| Formula | Symmetry | Method | Remark | Net magnetic moment [μB/formula unit] |
|---|---|---|---|---|
| TaV5S2 | Immm | DFT (r2SCAN) | - | 0.00 |
| Cu$_{16}$GaB$_{15}$S$_{32}$ | P$\bar{4}$, No. 81 | r2SCANh | - | 0.00 |
| Co$_2$Re$_2$O$_7$ | R$\bar{3}$m, No. 166 | DFT (r2SCAN) | another spin order may be lower | 1.00 |
| TiMnRuSb | F$\bar{4}$3m, No. 216 | DFT (r2SCAN) | - | 0.00 |
| RbTcCl$_6$ | R$\bar{3}$m, No. 166 | r2SCAN+rVV10 | - | 2.0 |
| LiCu$_3$Cr$_2$F$_{12}$ | Cmmm, No. 65 | PBE+U | another spin order may be lower | 4.00 |
| Pt$_6$SnBi | Cmcm, No. 63 | DFT (PBEsol) | - | 0.00 |
| L21 Ni$_2$MnSn | - | vdW-DF2 | - | 4.1 |
| Ca3Hg2 | P4/mbm | r2SCAN+rVV10 | - | 0.00 |
| Hg16Cd15MoO16Se16 | P1 | DFT (r2SCAN) | - | 0.00 |
| CaMnSb$_2$ | I4/mmm, No. 139 | DFT (LDA) | not the ground state | 3.30 |
| Ag3FeCl6 | P-31c | r2SCAN+rVV10 | - | 0.00 |
| Mn$_2$Cu$_3$Ge | P6$_3$/mmc, No. 194 | WC | not the ground state | 7.15 |
| Bi$_2$RuFeO$_6$ | R3, No. 146 | AM05 | another spin order may be lower | 3.80 |
| LiInPu$_2$Cl$_8$ | P2/m, No. 10 | r2SCAN+rVV10 | - | 0.00 |
| Sc$_2$Nb$_4$Zn | I4/mmm, No. 139 | DFT (PBEsol) | - | 0.00 |
| BaAgSn3 | I4mm | DFT (r2SCAN) | - | 0.00 |
| CsAg$_3$Co$_4$F$_{12}$ | Amm2, No. 38 | DFT (r2SCAN) | - | 0.00 |
| Heusler Ni$_2$TiGa | Fm$\bar{3}$m, No. 225 | DFT (PBEsol) | - | 0.00 |
| Co$_3$InN | Pm$\bar{3}$m, No. 221 | WC | - | 2.69 |
| Mg2CoBr6 | P-31m | BEEF-vdW | other calculations of this phase find no net moment | 3.00 |
| MnFe$_6$Pt | Cmmm, No. 65 | DFT (r2SCAN) | another spin order may be lower | 20.34 |
| Co2Pt2Ni3 | Cm | BEEF-vdW | another spin order may be lower | 5.87 |
| MnFe2Ge | Fm-3m | LAK | not the ground state | 7.24 |
| K$_2$ZnTiSe$_4$ | P2$_1$, No. 4 | r2SCAN+rVV10 | - | 0.00 |
| CrVO$_5$ | P4/n, No. 85 | r2SCAN+U+rVV10 | - | 0.00 |
| K$_2$CoO$_3$ | Cmce, No. 64 | DFT (r2SCAN) | - | 0.00 |
| ScIr$_2$O$_6$ | P4$_2$/mnm, No. 136 | DFT (r2SCAN) | the magnetic order is undecided | 0.00 |
| La$_6$AlCrO$_2$ | Fm$\bar{3}$m, No. 225 | DFT (LDA) | another spin order may be lower | 3.94 |
| Ba6Hf4O13(OH)2 | P1 | hybrid DFT (HSE06) | - | 0.00 |
| SeI$_2$O$_6$ | C2/c, No. 15 | r2SCAN+rVV10 | - | 0.00 |
| CeRuAsO | P4/nmm | MS-B86bl | - | 0.70 |